Simulation summary

When P63/mmc Ti2AlN(0001) on F-43m CdS(110) is calculated with r²SCAN+rVV10 (remark: this method failed a lab check: work of separation), the W$_{sep}$ is 2.81 J/m^2.

When a DyCl$_3$(001) [Cmcm]/Ba$_3$Nb$_2$O$_8$(01$\bar{1}$5) [R$\bar{3}$m] junction is calculated with r²SCAN+rVV10, the W$_{sep}$ is 0.908 J/m^2, the shortest interatomic distance across the interface is 2.17 Å and the interface dipole potential step ΔV is 1.50 eV.

When a TaO$_2$(100) [P4$_2$/mnm]/ZrO$_2$(210) [Pca2$_1$] junction is calculated with r²SCAN+rVV10 (remark: this method failed a lab check: work of separation), the W$_{sep}$ is 1.87 J/m^2.

When a MoS$_2$(0001) [P6$_3$/mmc]/HfO$_2$(111) [Fm$\bar{3}$m] junction is calculated with r²SCAN+rVV10, the W$_{sep}$ is 0.36 J/m^2, the shortest interatomic distance across the interface is 3.11 Å and the interface dipole potential step ΔV is -0.05 eV.

When a MoO$_2$(101) [P4$_2$/mnm]/AlSb(110) [F$\bar{4}$3m] junction is calculated with r²SCAN+rVV10 (remark: this method failed a lab check: work of separation), the W$_{sep}$ is 1.15 J/m^2.

When La(111)/Ti-terminated 211 MAX-type Ti$_2$AlC(0001) is calculated with r²SCAN+rVV10, the W$_{sep}$ is 2.82 J/m^2, the metal–substrate work of adhesion W$_a$ (not exceeding 2σ_metal) is 1.70 J/m^2, the angle of contact is 0 deg and the metal–substrate distance is 2.92 Å.

When a ZnO(0001)A [P6$_3$mc]/MgBr$_2$(0001) [P$\bar{3}$m1] junction is calculated with r²SCAN+rVV10, the W$_{sep}$ is 0.582 J/m^2, the shortest interatomic distance across the interface is 1.93 Å and the interface dipole potential step ΔV is -0.876 eV.

We ran r²SCAN+rVV10 on a Mo$_2$B(001) [I4/mcm]/YScO$_3$(001) [Pnma] junction, lattice match 2 (remark: this method failed a lab check: work of separation) and found that its W$_{sep}$ is 2.30 J/m^2.

We ran r²SCAN+rVV10 on a HfS$_3$(001) [P2$_1$/m]/KF(100) [Fm$\bar{3}$m] junction and found that its W$_{sep}$ is 0.231 J/m^2, its shortest interatomic distance across the interface is 3.37 Å and its interface dipole potential step ΔV is 0.151 eV.

We ran r²SCAN+rVV10 on a Ga$_2$Te$_5$(101) [I4/m]/CdO(100) [Fm$\bar{3}$m] junction and found that its W$_{sep}$ is 0.69 J/m^2, its shortest interatomic distance across the interface is 1.87 Å and its interface dipole potential step ΔV is 1.05 eV.

When a BaMg$_2$P$_2$(0001) [P$\bar{3}$m1]/MoS$_2$(0001) [P6$_3$/mmc] junction is calculated with r²SCAN+rVV10, the W$_{sep}$ is 0.489 J/m^2, the shortest interatomic distance across the interface is 2.77 Å and the interface dipole potential step ΔV is -0.738 eV.

We ran r²SCAN+rVV10 on an AlP(110) [F$\bar{4}$3m]/ScAlN$_2$(010) [Pmc2$_1$] [wurtzite (10-10)] junction, lattice match 2 and found that its W$_{sep}$ is 1.41 J/m^2, its shortest interatomic distance across the interface is 1.78 Å and its interface dipole potential step ΔV is 3.28 eV.

When a Sn(100) [I4$_1$/amd]/NiSi$_2$(111) [Fm$\bar{3}$m] junction is calculated with r²SCAN+rVV10, the W$_{sep}$ is 1.37 J/m^2, the shortest interatomic distance across the interface is 2.72 Å and the contact potential across the interface is -0.465 eV.

We ran r²SCAN+rVV10 on a TaSi$_2$(0001) [P6$_4$22]/InGaAs$_2$(100) [P$\bar{4}$m2] [zincblende (110)] junction (remark: this method failed a lab check: work of separation) and found that its W$_{sep}$ is 1.59 J/m^2.

When a LaCuO$_2$(01$\bar{1}$2) [R$\bar{3}$m]/CdSe(10$\bar{1}$0) [P6$_3$mc] junction is calculated with r²SCAN+rVV10, the W$_{sep}$ is 0.645 J/m^2, the shortest interatomic distance across the interface is 2.23 Å and the interface dipole potential step ΔV is -1.13 eV.

We ran r²SCAN+rVV10 on a Cu$_3$TaTe$_4$(110) [P$\bar{4}$3m]/Cu$_2$O(110) [Pn$\bar{3}$m] junction and found that its W$_{sep}$ is 0.868 J/m^2 and its shortest interatomic distance across the interface is 1.98 Å.